DFT results

## PtSeS on HfSeS
r2SCAN+rVV10 with HSE06 band edges results
remark: this method failed a lab check: barrier for holes
valence band offset ΔE$_{v}$ (positive if lower in the top layer): 0.571 eV

## SrCa3O4 (Pm-3m)
Boltzmann equation in r2SCAN results
fractional contribution of intermode tunnelling to κ$_{ph}$ at T = 300 K from the phonon Boltzmann equation in r2SCAN: 3.28 %
ratio of κ$_{L}$ in the most conductive direction to that in the least conductive at 300 K (Boltzmann transport, r²SCAN): 1.00
lattice thermal conductivity along the least conductive direction at 300 K (r2SCAN): 11.0 W/(m K)
mean relative spectral width of the phonon modes at 300 K from Boltzmann transport theory at the r²SCAN level: 2.91 %
direction-averaged lattice contribution to the thermal conductivity at 300 K from Boltzmann transport theory at the r2SCAN level: 10.97 W/(m K)

## PdAu$_{6}$Sn (P$\bar{6}$m2)
r²SCAN results
N(E$_{F}$) with SOC: 0.32 per eV per atom

## Cu$_{3}$InP$_{2}$O$_{8}$ (C2/m)
r²SCAN results
average electron effective mass: 0.57 mₑ